Calculated properties

rVV10 predicts that ordered Ga0.875Al0.125Te (P3m1) (remark: without LO-TO splitting) has a maximum zone-center phonon frequency (no LO-TO splitting) of 367 cm⁻¹.
rVV10 predicts that ordered Hf3Te0.5Se1.5 (Amm2) (+1.5% isotropic strain within the (001) plane) (remark: without LO-TO splitting) has a maximum zone-center phonon frequency (no LO-TO splitting) of 190 cm⁻¹.